A Sn substitutional on Si in a-Si2N2O was studied in hybrid DFT (HSE06) (remark: this method failed its lab check in oxides; a learned potential made the glass; the carrier often lies away from the defect), where its standard deviation of the (+1/0) charge transition level above the VBM across sites equals 0.30 eV. Within hybrid DFT (HSE06), an In substitutional on Ti in a-TiO2 (remark: this method failed its lab check; a learned potential made the glass; the carrier often lies away from the defect) is found to have a standard deviation of the (-1/-2) charge transition level above the VBM across sites of 0.10 eV, a standard deviation of the (-2/-3) charge transition level above the VBM across sites of 0.09 eV and a standard deviation of the (-1/-3) charge transition level above the VBM across sites of 0.04 eV.